r2SCAN gives Li2Be2PAs [P4mm] (remark: doubtful) a c-axis component of the lattice thermal conductivity tensor at 300 K of 4.300 W/(m·K).